Computed values

## SrNi4As2 (Cmmm, orthorhombic)
r2SCAN meta-GGA results
orbital-resolved DOS at EF for Sr 4d (eV⁻¹ per Sr atom): 0.30
orbital-resolved DOS at EF for Ni 3d (eV⁻¹ per Ni atom): 1.14
orbital-resolved DOS at EF for As 4s (eV⁻¹ per As atom): 0.030
orbital-resolved DOS at EF for As 4p (eV⁻¹ per As atom): 0.52

## YMg2Bi2 (P-3m1, trigonal)
r2SCAN+rVV10 results
orbital-resolved DOS at EF for Y 4d (eV⁻¹ per Y atom): 1.40
orbital-resolved DOS at EF for Bi 6s (eV⁻¹ per Bi atom): 0.030
orbital-resolved DOS at EF for Bi 6p (eV⁻¹ per Bi atom): 0.078